- cubic CdS (F-43m): LDA directionally averaged linear coefficient of thermal expansion (CTE) at 300 K 2.675 10⁻⁶/K, overall Grueneisen parameter (T = 300 K) 0.345, isobaric heat capacity Cp at T = 300 K 46.04 J/(mol K), entropy at 298.15 K 71.22 J/(mol K) [expt.: CdS (P63mc): Grüneisen parameter = 0.61 (298 K), heat capacity = 47.6 J/(mol K) (300 K), standard entropy = 17 cal/(mol K) (298.16 K); CdS (phase not stated): linear thermal expansion coefficient = 4.2 10⁻⁶/K (polycrystal, 300 K, pressed)]
- zinc-blende AlP (F-43m): PBEsol directionally averaged linear coefficient of thermal expansion (CTE) at 300 K 2.874 10⁻⁶/K, overall Grueneisen parameter (T = 300 K) 0.448, isobaric heat capacity Cp at T = 300 K 41.32 J/(mol K), entropy at 298.15 K 42.46 J/(mol K) [expt.: linear thermal expansion coefficient = 4.5 10⁻⁶/K (zinc blende), heat capacity = 42 J/(mol K) (zincblende, 298.15 K), standard entropy = 11.3 cal/(mol K) (298 K)]